First-principles data

rhombohedral ZnAl₅Ag₉ [R3]; r2SCAN; cell volume V (hexagonal axes, 45 atoms): 803.6 Å³
orthorhombic CoTiZr [Imma]; r2SCAN; cell volume V (Z = 4): 193.6 Å³; volume per atom: 16.13 Å³
monoclinic NbP₂ [C2/m]; r2SCAN; cell volume V: 192.5 Å³; number of formula units Z: 4; volume per atom: 16.05 Å³
orthorhombic Pb₂Y [Cmcm]; HSEsol+SOC; cell volume V: 327.1 Å³; number of atoms in the cell: 12
tetragonal BiLiOBr₂ [P4/nmm]; rev-vdW-DF2; cell volume V (10 atoms): 220.6 Å³; volume per atom: 22.06 Å³
IrTe6I3 [R-3c]; rev-vdW-DF2; cell volume V (hexagonal axes, 60 atoms): 2063 Å³
tetragonal PbCaTe₂ [P4/mmm]; optB86b-vdW; cell volume V (Z = 1): 133.0 Å³
B2 PdMn [Pm3̄m]; PBEsol; cell volume V: 28.37 Å³; number of atoms in the cell: 2; volume per atom: 14.19 Å³
CsPtO3 [P63/mmc]; vdW-DF3-opt2; cell volume V: 184.9 Å³; number of atoms in the cell: 10
tetragonal SnCd₈Mg₂₇Te₃₆ [P4̄m2]; HSEsol; cell volume V: 2413 Å³; number of formula units Z: 1; volume per atom: 33.52 Å³
tetragonal Mn₂KRb₂F₇ [I4/mmm]; PBE+U; cell volume V: 414.2 Å³; number of formula units Z: 2
titanite-type CaSi2O5 [C2/c]; HSEsol; cell volume V (Z = 4): 315.2 Å³